Calculated properties

[r2SCAN] cubic V6GaPd in Pm-3, cubic: length of lattice vector a = 4.772 Å, theoretical density = 7.363 g/cm3, mean nearest-neighbour (NN) spacing = 2.451 Å, mean bond length at the Pd site for 12-fold coordination = 2.666 Å
[r2SCAN] tetragonal Ga3PAsSb in P-4m2, tetragonal: length of lattice vector a = 4.069 Å, c-axis length = 17.24 Å
[r2SCAN] Ge3C2 in I-4m2, In substituting for Ge (site 1 of 4), 3.33% In: length of lattice vector a = 3.372 Å, c-axis length = 24.37 Å, ⟨d⟩ from the doped site to its 4 NNs = 2.202 Å, change in average atomic volume = 1.091 %
[r2SCAN] rhombohedral Ni2CoTaO6 in R3, rhombohedral: length of lattice vector a = 5.040 Å, c-axis length = 13.93 Å, theoretical density = 7.372 g/cm3, mean nearest-neighbour (NN) spacing = 1.944 Å
[r2SCAN+D3(BJ)] trigonal SnPt2SSe5 in P3m1, trigonal, +2% (0001) biaxial strain: length of lattice vector a = 3.805 Å, c-axis length = 16.11 Å, theoretical density = 7.693 g/cm3, mean nearest-neighbour (NN) spacing = 2.569 Å, shortest Sn nearest-neighbour distance = 2.619 Å, longest Sn bond length in the first coordination shell = 2.704 Å
[HSE06] triclinic BaCrP2O7 in P-1, triclinic, substitutional Ga impurity at the Cr site, sublattice concentration 1/4: length of lattice vector a = 5.395 Å, lattice parameter b = 7.493 Å, c-axis length = 7.624 Å, ⟨d⟩ from the doped site to its 4 NNs = 2.120 Å, change in average atomic volume = 0.853 %
[HSE06+D3] monoclinic C7H8N4Te in P21, monoclinic: length of lattice vector a = 4.530 Å, lattice parameter b = 5.651 Å, c-axis length = 17.51 Å, theoretical density = 2.044 g/cm3, mean nearest-neighbour (NN) spacing = 1.207 Å, lattice angle β of the conventional cell = 88.55 °
[r2SCAN] TiSn4S5Se5, sheet: length of lattice vector a = 3.718 Å, lattice parameter b = 16.23 Å, vertical height h between the lowest and highest atoms = 3.194 Å
[PBEsol] AuCr4GaS8 in F-43m, Co substituting for Au, 1 in 4 (remark: not the ground state): length of lattice vector a = 9.913 Å, ⟨d⟩ from the doped site to its 4 NNs = 2.224 Å, change in average atomic volume = -1.090 %
[r2SCAN] Ru4CoPtAl6 in P4/mmm: length of lattice vector a = 2.983 Å, c-axis length = 17.69 Å, theoretical density = 8.652 g/cm3, mean nearest-neighbour (NN) spacing = 2.549 Å, shortest Pt nearest-neighbour distance = 2.666 Å, longest Pt bond length in the first coordination shell = 2.994 Å
[r2SCAN+rVV10] chromium sulfide chloride, 2D sheet: length of lattice vector a = 3.419 Å, mean nearest-neighbour (NN) spacing = 2.380 Å, vertical height h between the lowest and highest atoms = 2.736 Å
[r2SCAN] tetragonal Pb2SnSiSb4 in I-4, tetragonal: length of lattice vector a = 8.356 Å, c-axis length = 6.497 Å, theoretical density = 7.675 g/cm3, mean nearest-neighbour (NN) spacing = 2.927 Å, shortest Sb nearest-neighbour distance = 2.791 Å, longest Sb bond length in the first coordination shell = 3.289 Å
[PBEsol] triclinic Ta3NbSn2O12 in P1, triclinic: length of lattice vector a = 4.861 Å, lattice parameter b = 5.551 Å, c-axis length = 8.937 Å, theoretical density = 7.623 g/cm3, mean nearest-neighbour (NN) spacing = 1.930 Å
[r2SCAN+rVV10] rhombohedral GeBi2Te4 in R-3m, rhombohedral, +2% (10-10) biaxial strain: length of lattice vector a = 4.318 Å, c-axis length = 42.89 Å, theoretical density = 7.094 g/cm3, mean nearest-neighbour (NN) spacing = 3.023 Å, shortest Ge nearest-neighbour distance = 2.996 Å, longest Ge bond length in the first coordination shell = 3.019 Å; vs measured: unstrained GeBi2Te4 (hexagonal, R-3m): density = 7.54 g/cm³ (experimental density); unstrained GeBi2Te4 (trigonal, R-3m): a = 4.322 Å
[r2SCAN] ScCuSe2 in Pnma: length of lattice vector a = 13.34 Å, lattice parameter b = 3.919 Å, c-axis length = 6.359 Å, theoretical density = 5.323 g/cm3, mean nearest-neighbour (NN) spacing = 2.458 Å; vs measured: ScCuSe2 (trigonal, P-3): density = 5.39 g/cm³ (X-ray)
[PBEsol] monoclinic Fe5Pt5Pd2 in C2/m, monoclinic: length of lattice vector a = 13.76 Å, lattice parameter b = 2.707 Å, c-axis length = 10.07 Å, theoretical density = 14.80 g/cm3, mean nearest-neighbour (NN) spacing = 2.615 Å, lattice angle β of the conventional cell = 118.6 °